r²SCAN gives TlLiRb2F6 (#225) a conventional cell volume (40 atoms) of 612.8 Å³ and a volume per atom of 15.32 Å³. CHGNet 0.3.0 (machine-learned potential) predicts that Mg2Cu (Fm-3m) has a unit cell volume of 242.7 Å³ and a number of formula units Z of 4. HSE06 predicts that RuSrTeO6 (#149) has a unit-cell volume of 126.9 Å³, a number of atoms in the cell of 9 and a volume per atom of 14.10 Å³. PBE gives In12Co2Fe5 (#2) a unit cell volume of 358.5 Å³ and a number of formula units Z of 1. r²SCAN predicts that Ca4Rb3CsAs2Sb2 (#107) has a volume of the unit cell of 928.1 Å³ and a number of formula units Z of 2. r2SCAN+rVV10 gives Mo3W3Rb2Te3Se3 (#174) a volume of the unit cell of 364.0 Å³ and a number of formula units Z of 1. PET-OMAD-S (machine-learned potential) gives hexagonal close-packed potassium metal a conventional cell volume of 142.0 Å³, a number of atoms in the cell of 2 and a volume per atom of 70.98 Å³. r²SCAN gives Sc3As2Se (#71) a unit cell volume of 245.5 Å³, a number of formula units Z of 2 and a volume per atom of 20.46 Å³.